Computed values

According to DFT-r2SCAN, tetragonal LaO$_{7}$Sr$_{2}$V$_{2}$ [No. 139] has a unit cell volume (24 atoms) of 301.4 Å³ and a volume per atom of 12.56 Å³. According to DFT-r2SCAN, monoclinic B$_{5}$MgRh$_{6}$ [No. 12] has a unit cell volume of 284.9 Å³ and a number of atoms in the cell of 24. At the PET-OMAD-S (machine-learned potential) level, cubic InMgY$_{2}$ [No. 225] shows a unit cell volume (16 atoms) of 410.7 Å³ and a volume per atom of 25.67 Å³. According to DFT-HSE06, Sc6AsPS4 [C2/m] has a unit cell volume of 435.7 Å³ and a number of formula units Z of 2. According to DFT-PBE, monoclinic Pb$_{2}$(SO$_{4}$)F$_{2}$ (lead fluoride sulfate) [No. 15] has a unit cell volume of 546.5 Å³, a number of formula units Z of 4 and a volume per atom of 15.18 Å³. At the r2SCAN-L level, tetragonal CaNPd [No. 123] shows a unit cell volume of 48.97 Å³, a number of atoms in the cell of 3 and a volume per atom of 16.32 Å³. At the DFT-PBEsol level, W2GeSiO8 [C2/m] shows a unit cell volume (24 atoms) of 235.6 Å³ and a volume per atom of 9.818 Å³. At the SevenNet-l3i5 (machine-learned potential) level, trigonal O$_{6}$SrTeZr [No. 149] shows a unit cell volume of 138.4 Å³ and a number of formula units Z of 1. According to PET-OMat-S (machine-learned potential), orthorhombic Ag$_{3}$Cu$_{3}$GeSn [No. 25] has a unit cell volume (Z = 1) of 130.6 Å³ and a volume per atom of 16.33 Å³. According to DFT-PBEsol, tetragonal CaOSnY$_{2}$ [No. 123] has a unit cell volume of 105.1 Å³ and a number of atoms in the cell of 5. According to SevenNet-l3i5 (machine-learned potential), TiNbO4 [Cmmm] has a unit cell volume of 137.8 Å³, a number of formula units Z of 2 and a volume per atom of 11.48 Å³. According to SevenNet-l3i5 (machine-learned potential), orthorhombic CoMo$_{3}$ [No. 71] (remark: not the ground state) has a unit cell volume (Z = 2) of 117.4 Å³. According to DFT-r2SCAN, tetragonal Be$_{2}$SiO$_{4}$ (beryllium silicate) [No. 122] has a unit cell volume of 226.8 Å³ and a number of formula units Z of 4. According to DFT-HSE06, YInO3 [P63cm] has a unit cell volume (Z = 6) of 417.9 Å³. At the DFT-r2SCAN level, tetragonal HfN$_{4}$Ti$_{3}$ [No. 123] shows a unit cell volume of 81.01 Å³ and a number of formula units Z of 1. According to GFN1-xTB (tight binding), trigonal AlAs$_{6}$GaIn$_{4}$ [No. 156] has a unit cell volume (Z = 1) of 309.7 Å³ and a volume per atom of 25.81 Å³.